HfTiN (#129); WC; formation energy: -1.51 eV per atom
C10H10LiNO3 (C2); r²SCAN+rVV10; conduction-band effective mass: 4.20 m0
Ca2ZnSb2 (#14); r²SCAN+rVV10; valence-band separation Ev1 − Ev2: 0.00 eV
MnPt3Sb8 (#148), (0001) surface, 11.1 Å film; DFT-PBEsol (remark: not the ground state); DOS within ~0.2 eV of EF: 0.556 states/eV per atom; DOS spin polarization near EF: -11.78 %; highest spin magnetic moment among all atomic sites: 2.953 μ_B
TiGaAl (#141); DFT-r2SCAN; net magnetic moment μ: 0.00 μ_B/atom
Sr2Pd4Ge3Si (P-4m2); DFT-r2SCAN; reflectivity (450 nm): 51 %; reflectivity (550 nm): 67 %; reflectivity (633 nm): 71 %; reflectivity (650 nm): 72 %
Cs2Mn(CO3)2 (R-3m); r²SCAN+U; conduction-band effective mass: 1.30 m0
C8H8Cl4N4Zn (#63); r²SCAN+rVV10; Vzz(Zn): -1.75 ×10²¹ V/m²; ηQ(Zn): 0.16; magnitude of CQ(Zn): 5.16 MHz; Zn NQR frequency ν_NQR (highest line): 1.54 MHz; Vzz(N): -4.68 ×10²¹ V/m²; ηQ(N): 0.50
ZnPd3 (I4/mmm); PET-OMat-S (machine-learned potential) (remark: without LO-TO splitting); highest optical phonon frequency at Γ: 210 cm⁻¹
C6HI2N3O6 (#5); rMGGAC (remark: doubtful); conduction-band effective mass: 4.42 m0
Ni15O28 (#2); r²SCAN+U shifted to the HSE06 gap; refractive index n (λ → ∞): 2.74; ion-clamped dielectric constant: 7.51; n(589 nm): 3.06; long-wavelength birefringence: 0.617; Δn at 589 nm: 0.803; lowest photon energy with direct absorption coefficient α_dir ≥ 1 μm⁻¹: 2.28 eV
BaSrNi4Si2 (#187); DFT-r2SCAN; Ba 5d PDOS at EF (states/eV/Ba atom): 0.59; Sr 4d PDOS at EF (states/eV/Sr atom): 0.33; Ni 3d PDOS at EF (states/eV/Ni atom): 0.60; Si 3p PDOS at EF (states/eV/Si atom): 0.44
SrFe2S4 (#87); DFT-HSE06; calculated bandgap: 2.55 eV
ScAgAl (#194); DFT-r2SCAN; real part of the dielectric constant at a wavelength of 633 nm: -6.2; imaginary permittivity ε″ at 633 nm: 11
Mg8RhGe2 (#12); DFT-r2SCAN; reflectivity (450 nm): 63 %; reflectivity (550 nm): 59 %; reflectivity (633 nm): 59 %; reflectivity (650 nm): 59 %
MgZn2-type ZrRe2; DFT-r2SCAN; mean Bader charge on zirconium atoms: 1.65 e; mean Bader charge on rhenium atoms: -0.83 e